First-principles data

Calculations on Eu3(BO3)2 (C2/c) with DFT (r2SCAN) yield a constant-volume heat capacity at 50 K of 48 J/(mol K), a constant-volume heat capacity at 100 K of 106 J/(mol K), a constant-volume heat capacity at 200 K of 163 J/(mol K), a constant-volume heat capacity at 298 K of 194 J/(mol K), a constant-volume heat capacity at 600 K of 241 J/(mol K) and a constant-volume heat capacity at 1000 K of 261 J/(mol K).

With DFT (r2SCAN), we obtain for MgPdTeO6 (P-31c) a constant-volume heat capacity at 50 K of 14.4 J/(mol K), a constant-volume heat capacity at 100 K of 51.3 J/(mol K), a constant-volume heat capacity at 200 K of 117.9 J/(mol K), a constant-volume heat capacity at 298 K of 159.3 J/(mol K), a constant-volume heat capacity at 600 K of 204.3 J/(mol K) and a constant-volume heat capacity at 1000 K of 216.9 J/(mol K).

Calculations on BaGa2Te4 (P4/nbm) with r²SCAN+rVV10 yield a constant-volume heat capacity at 50 K of 88.2 J/(mol K), a constant-volume heat capacity at 100 K of 137.2 J/(mol K), a constant-volume heat capacity at 200 K of 163.1 J/(mol K), a constant-volume heat capacity at 298 K of 169.4 J/(mol K), a constant-volume heat capacity at 600 K of 172.9 J/(mol K) and a constant-volume heat capacity at 1000 K of 174.3 J/(mol K).

Calculations on SrBeF4 (P2_1/c) with DFT (r2SCAN) yield a constant-volume heat capacity at 50 K of 25.8 J/(mol K), a constant-volume heat capacity at 100 K of 60.0 J/(mol K), a constant-volume heat capacity at 200 K of 97.2 J/(mol K), a constant-volume heat capacity at 298 K of 115.8 J/(mol K), a constant-volume heat capacity at 600 K of 138.0 J/(mol K) and a constant-volume heat capacity at 1000 K of 145.2 J/(mol K).

Calculations on AgNiFeF6 (P-31c) with r²SCAN+U yield a constant-volume heat capacity at 50 K of 46.8 J/(mol K), a constant-volume heat capacity at 100 K of 99.0 J/(mol K), a constant-volume heat capacity at 200 K of 163.8 J/(mol K), a constant-volume heat capacity at 298 K of 191.7 J/(mol K), a constant-volume heat capacity at 600 K of 215.1 J/(mol K) and a constant-volume heat capacity at 1000 K of 221.4 J/(mol K).

With DFT (r2SCAN), we obtain for Na2Sb4O7 (C2/c) a constant-volume heat capacity at 50 K of 66 J/(mol K), a constant-volume heat capacity at 100 K of 136 J/(mol K), a constant-volume heat capacity at 200 K of 221 J/(mol K), a constant-volume heat capacity at 298 K of 264 J/(mol K), a constant-volume heat capacity at 600 K of 306 J/(mol K) and a constant-volume heat capacity at 1000 K of 317 J/(mol K).

With r²SCAN+U, we obtain for ZnMn3O7 (R-3) a constant-volume heat capacity at 50 K of 16 J/(mol K), a constant-volume heat capacity at 100 K of 55 J/(mol K), a constant-volume heat capacity at 200 K of 138 J/(mol K), a constant-volume heat capacity at 298 K of 191 J/(mol K), a constant-volume heat capacity at 600 K of 249 J/(mol K) and a constant-volume heat capacity at 1000 K of 265 J/(mol K).

With DFT (r2SCAN), we obtain for CrMnAs (P4/nmm) a constant-volume heat capacity at 50 K of 21.9 J/(mol K), a constant-volume heat capacity at 100 K of 48.9 J/(mol K), a constant-volume heat capacity at 200 K of 66.3 J/(mol K), a constant-volume heat capacity at 298 K of 70.8 J/(mol K), a constant-volume heat capacity at 600 K of 73.8 J/(mol K) and a constant-volume heat capacity at 1000 K of 74.4 J/(mol K).

Calculations on Tl2PdCl6 (Fm-3m) with r²SCAN+rVV10 yield a constant-volume heat capacity at 50 K of 99.0 J/(mol K), a constant-volume heat capacity at 100 K of 153.9 J/(mol K), a constant-volume heat capacity at 200 K of 198.0 J/(mol K), a constant-volume heat capacity at 298 K of 211.5 J/(mol K), a constant-volume heat capacity at 600 K of 221.4 J/(mol K) and a constant-volume heat capacity at 1000 K of 223.2 J/(mol K).

With r²SCAN+rVV10, we obtain for CdIn4P4Se (R3m) a constant-volume heat capacity at 50 K of 81 J/(mol K), a constant-volume heat capacity at 100 K of 144 J/(mol K), a constant-volume heat capacity at 200 K of 207 J/(mol K), a constant-volume heat capacity at 298 K of 228 J/(mol K), a constant-volume heat capacity at 600 K of 244 J/(mol K) and a constant-volume heat capacity at 1000 K of 247 J/(mol K).

With r²SCAN+rVV10, we obtain for Ag3TaSe3S (R3m) a constant-volume heat capacity at 50 K of 81.6 J/(mol K), a constant-volume heat capacity at 100 K of 137.6 J/(mol K), a constant-volume heat capacity at 200 K of 177.6 J/(mol K), a constant-volume heat capacity at 298 K of 188.8 J/(mol K), a constant-volume heat capacity at 600 K of 196.8 J/(mol K) and a constant-volume heat capacity at 1000 K of 198.4 J/(mol K).

With r²SCAN+U, we obtain for NaMnF4 (P2_1/c) a constant-volume heat capacity at 50 K of 24.6 J/(mol K), a constant-volume heat capacity at 100 K of 63.6 J/(mol K), a constant-volume heat capacity at 200 K of 107.4 J/(mol K), a constant-volume heat capacity at 298 K of 126.0 J/(mol K), a constant-volume heat capacity at 600 K of 142.8 J/(mol K) and a constant-volume heat capacity at 1000 K of 147.0 J/(mol K).

With DFT (r2SCAN), we obtain for Ba4Ru3O10 (Cmce) a constant-volume heat capacity at 50 K of 83 J/(mol K), a constant-volume heat capacity at 100 K of 177 J/(mol K), a constant-volume heat capacity at 200 K of 292 J/(mol K), a constant-volume heat capacity at 298 K of 348 J/(mol K), a constant-volume heat capacity at 600 K of 401 J/(mol K) and a constant-volume heat capacity at 1000 K of 416 J/(mol K).

With DFT (r2SCAN), we obtain for Ta2O5 (C2/m) a constant-volume heat capacity at 50 K of 21.0 J/(mol K), a constant-volume heat capacity at 100 K of 58.8 J/(mol K), a constant-volume heat capacity at 200 K of 107.1 J/(mol K), a constant-volume heat capacity at 298 K of 132.3 J/(mol K), a constant-volume heat capacity at 600 K of 160.3 J/(mol K) and a constant-volume heat capacity at 1000 K of 168.7 J/(mol K). In experiments on Ta2O5 (phase not stated), the heat capacity is 135 J/(mol K) (300 K, crystalline material).

With DFT (r2SCAN), we obtain for AgMgP2O7 (C2) a constant-volume heat capacity at 50 K of 30 J/(mol K), a constant-volume heat capacity at 100 K of 75 J/(mol K), a constant-volume heat capacity at 200 K of 142 J/(mol K), a constant-volume heat capacity at 298 K of 182 J/(mol K), a constant-volume heat capacity at 600 K of 238 J/(mol K) and a constant-volume heat capacity at 1000 K of 260 J/(mol K).

With DFT (r2SCAN), we obtain for ordered Ba0.5Ca0.5F (R-3m) a constant-volume heat capacity at 50 K of 15.0 J/(mol K), a constant-volume heat capacity at 100 K of 31.2 J/(mol K), a constant-volume heat capacity at 200 K of 43.4 J/(mol K), a constant-volume heat capacity at 298 K of 46.8 J/(mol K), a constant-volume heat capacity at 600 K of 49.0 J/(mol K) and a constant-volume heat capacity at 1000 K of 49.6 J/(mol K).

Calculations on Y3NbO7 (C222_1) with DFT (r2SCAN) yield a constant-volume heat capacity at 50 K of 32 J/(mol K), a constant-volume heat capacity at 100 K of 91 J/(mol K), a constant-volume heat capacity at 200 K of 175 J/(mol K), a constant-volume heat capacity at 298 K of 217 J/(mol K), a constant-volume heat capacity at 600 K of 256 J/(mol K) and a constant-volume heat capacity at 1000 K of 267 J/(mol K).

Calculations on Sr2Bi2O7 (Imma) with DFT (r2SCAN) yield a constant-volume heat capacity at 50 K of 51 J/(mol K), a constant-volume heat capacity at 100 K of 113 J/(mol K), a constant-volume heat capacity at 200 K of 189 J/(mol K), a constant-volume heat capacity at 298 K of 226 J/(mol K), a constant-volume heat capacity at 600 K of 260 J/(mol K) and a constant-volume heat capacity at 1000 K of 268 J/(mol K).

Calculations on YAlC (Cmcm) with r²SCAN+rVV10 yield a constant-volume heat capacity at 50 K of 7.2 J/(mol K), a constant-volume heat capacity at 100 K of 25.2 J/(mol K), a constant-volume heat capacity at 200 K of 48.9 J/(mol K), a constant-volume heat capacity at 298 K of 60.0 J/(mol K), a constant-volume heat capacity at 600 K of 70.5 J/(mol K) and a constant-volume heat capacity at 1000 K of 73.2 J/(mol K).

Calculations on Rb2W3O9(TeO3) (P31c) with DFT (r2SCAN) yield a constant-volume heat capacity at 50 K of 94 J/(mol K), a constant-volume heat capacity at 100 K of 176 J/(mol K), a constant-volume heat capacity at 200 K of 284 J/(mol K), a constant-volume heat capacity at 298 K of 344 J/(mol K), a constant-volume heat capacity at 600 K of 412 J/(mol K) and a constant-volume heat capacity at 1000 K of 434 J/(mol K).

Calculations on Ti2Pt2GaSb (I-42d) with DFT (r2SCAN) yield a constant-volume heat capacity at 50 K of 37.8 J/(mol K), a constant-volume heat capacity at 100 K of 90.6 J/(mol K), a constant-volume heat capacity at 200 K of 129.6 J/(mol K), a constant-volume heat capacity at 298 K of 139.8 J/(mol K), a constant-volume heat capacity at 600 K of 147.0 J/(mol K) and a constant-volume heat capacity at 1000 K of 148.8 J/(mol K).

Calculations on ordered ZnTe0.5Se0.5 (R3m) with r²SCAN+rVV10 yield a constant-volume heat capacity at 50 K of 18.6 J/(mol K), a constant-volume heat capacity at 100 K of 35.2 J/(mol K), a constant-volume heat capacity at 200 K of 45.2 J/(mol K), a constant-volume heat capacity at 298 K of 47.6 J/(mol K), a constant-volume heat capacity at 600 K of 49.4 J/(mol K) and a constant-volume heat capacity at 1000 K of 49.6 J/(mol K).

With r²SCAN+rVV10, we obtain for ZnIn2Se2S2 (C2) a constant-volume heat capacity at 50 K of 58.1 J/(mol K), a constant-volume heat capacity at 100 K of 108.5 J/(mol K), a constant-volume heat capacity at 200 K of 150.5 J/(mol K), a constant-volume heat capacity at 298 K of 162.4 J/(mol K), a constant-volume heat capacity at 600 K of 171.5 J/(mol K) and a constant-volume heat capacity at 1000 K of 173.6 J/(mol K).

Calculations on FeB-type LaSi with DFT (r2SCAN) yield a constant-volume heat capacity at 50 K of 15.4 J/(mol K), a constant-volume heat capacity at 100 K of 31.6 J/(mol K), a constant-volume heat capacity at 200 K of 43.6 J/(mol K), a constant-volume heat capacity at 298 K of 46.8 J/(mol K), a constant-volume heat capacity at 600 K of 49.0 J/(mol K) and a constant-volume heat capacity at 1000 K of 49.6 J/(mol K).

With DFT (r2SCAN), we obtain for PbB2O3F2 (P31m) a constant-volume heat capacity at 50 K of 24.0 J/(mol K), a constant-volume heat capacity at 100 K of 51.2 J/(mol K), a constant-volume heat capacity at 200 K of 91.2 J/(mol K), a constant-volume heat capacity at 298 K of 121.6 J/(mol K), a constant-volume heat capacity at 600 K of 168.8 J/(mol K) and a constant-volume heat capacity at 1000 K of 187.2 J/(mol K).

Calculations on Ni3PdO6 (R3) with r²SCAN+U yield a constant-volume heat capacity at 50 K of 13 J/(mol K), a constant-volume heat capacity at 100 K of 56 J/(mol K), a constant-volume heat capacity at 200 K of 136 J/(mol K), a constant-volume heat capacity at 298 K of 183 J/(mol K), a constant-volume heat capacity at 600 K of 229 J/(mol K) and a constant-volume heat capacity at 1000 K of 242 J/(mol K).

Calculations on CuPdTeO6 (C2/c) with DFT (r2SCAN) yield a constant-volume heat capacity at 50 K of 20.7 J/(mol K), a constant-volume heat capacity at 100 K of 59.4 J/(mol K), a constant-volume heat capacity at 200 K of 124.2 J/(mol K), a constant-volume heat capacity at 298 K of 163.8 J/(mol K), a constant-volume heat capacity at 600 K of 205.2 J/(mol K) and a constant-volume heat capacity at 1000 K of 216.9 J/(mol K).

With r²SCAN+rVV10, we obtain for Ag2CdSnTe4 (I-42m) a constant-volume heat capacity at 50 K of 108.0 J/(mol K), a constant-volume heat capacity at 100 K of 163.2 J/(mol K), a constant-volume heat capacity at 200 K of 188.8 J/(mol K), a constant-volume heat capacity at 298 K of 194.4 J/(mol K), a constant-volume heat capacity at 600 K of 198.4 J/(mol K) and a constant-volume heat capacity at 1000 K of 199.2 J/(mol K).

Calculations on CaMn3O(PO4)3 (P21/m) with r²SCAN+U yield a constant-volume heat capacity at 50 K of 46 J/(mol K), a constant-volume heat capacity at 100 K of 132 J/(mol K), a constant-volume heat capacity at 200 K of 258 J/(mol K), a constant-volume heat capacity at 298 K of 332 J/(mol K), a constant-volume heat capacity at 600 K of 436 J/(mol K) and a constant-volume heat capacity at 1000 K of 472 J/(mol K).

Calculations on Ba2P2S6 (P2_1/c) with r²SCAN+rVV10 yield a constant-volume heat capacity at 50 K of 69 J/(mol K), a constant-volume heat capacity at 100 K of 132 J/(mol K), a constant-volume heat capacity at 200 K of 190 J/(mol K), a constant-volume heat capacity at 298 K of 215 J/(mol K), a constant-volume heat capacity at 600 K of 239 J/(mol K) and a constant-volume heat capacity at 1000 K of 246 J/(mol K).

Calculations on BaSiO3 (C2/c) with DFT (r2SCAN) yield a constant-volume heat capacity at 50 K of 20.0 J/(mol K), a constant-volume heat capacity at 100 K of 44.0 J/(mol K), a constant-volume heat capacity at 200 K of 72.0 J/(mol K), a constant-volume heat capacity at 298 K of 88.5 J/(mol K), a constant-volume heat capacity at 600 K of 111.0 J/(mol K) and a constant-volume heat capacity at 1000 K of 119.0 J/(mol K). In experiments on BaSiO3 (P212121), the heat capacity is 90 J/(mol K) (298 K).

Calculations on MgRuO4 (Pnc2) with DFT (r2SCAN) yield a constant-volume heat capacity at 50 K of 9.0 J/(mol K), a constant-volume heat capacity at 100 K of 36.0 J/(mol K), a constant-volume heat capacity at 200 K of 85.2 J/(mol K), a constant-volume heat capacity at 298 K of 111.6 J/(mol K), a constant-volume heat capacity at 600 K of 138.0 J/(mol K) and a constant-volume heat capacity at 1000 K of 145.2 J/(mol K).